Computed values

Calculations on Hf2Co17 in R-3m, rhombohedral with r2SCAN yield a net magnetic moment of 27.52 μB per formula unit. Calculations on Ruddlesden–Popper SrTb2Fe2O7 with r2SCAN+U+rVV10 (remark: 4f moments left out) yield a net magnetic moment of 0.00 μB per formula unit. Calculations on Gd2GeO5 in P21/c with r2SCAN (remark: the magnetic order is undecided) yield a net magnetic moment of 0.00 μB per formula unit. Calculations on SrCoSiO5 in P-1, triclinic with r2SCAN+U yield a net magnetic moment of 1.00 μB per formula unit. Calculations on LiCaGdSn in F-43m, cubic with r2SCAN yield a net magnetic moment of 0.00 μB per formula unit. With HSE06, we obtain for Sr6ScGa(BO3)6 in R-3, rhombohedral a net magnetic moment of 0.00 μB per formula unit. With HSE06, we obtain for KNO2 in Cm, monoclinic a net magnetic moment of 0.00 μB per formula unit. Calculations on RbCoBr3 in R-3c, rhombohedral with r2SCAN+rVV10 yield a net magnetic moment of 0.00 μB per formula unit. With PBEsol, we obtain for MnCo3Al2Ga2 in P4mm (remark: another spin order may be lower) a net magnetic moment of 2.09 μB per formula unit. Calculations on Pb(SCN)Cl in C2/m with r2SCAN yield a net magnetic moment of 0.00 μB per formula unit. With r2SCAN, we obtain for BaSrZnWO6 in I-4, tetragonal a net magnetic moment of 0.00 μB per formula unit. Calculations on CrW5B8 in C2 with PBEsol yield a net magnetic moment of 0.34 μB per formula unit. With RPBE, we obtain for La5Si3 in I4/mcm, tetragonal a net magnetic moment of 0.53 μB per formula unit. With r2SCAN, we obtain for Ba2CaRuSb3 in P-1 a net magnetic moment of 0.00 μB per formula unit. Calculations on CrPd3Pt12 in P4/mmm with r2SCAN yield a net magnetic moment of 0.00 μB per formula unit. With r2SCAN, we obtain for Ti2MoGe2 in P4/mbm a net magnetic moment of 0.00 μB per formula unit. With r2SCAN, we obtain for Fe2Rh8Zn2SnPb3 in I4/mmm (remark: another spin order may be lower) a net magnetic moment of 8.29 μB per formula unit. With r2SCAN, we obtain for LiPd2Bi2 in Immm, orthorhombic a net magnetic moment of 0.00 μB per formula unit. Calculations on WO(BO3) in C2/m, monoclinic with r2SCAN+U (remark: the magnetic order is undecided) yield a net magnetic moment of 1.00 μB per formula unit. Calculations on MnN in F-43m, cubic with r2SCAN yield a net magnetic moment of 0.00 μB per formula unit. With r2SCAN+U, we obtain for ZnV2O4 in I41/a a net magnetic moment of 0.00 μB per formula unit. Calculations on YFeAl in Imma with r2SCAN yield a net magnetic moment of 0.00 μB per formula unit. Calculations on WReS3Se in P3m1, trigonal with LDA yield a net magnetic moment of 0.39 μB per formula unit. With PBEsol, we obtain for Ru5Rh3 in Im-3m, cubic (remark: another spin order may be lower) a net magnetic moment of 2.21 μB per formula unit.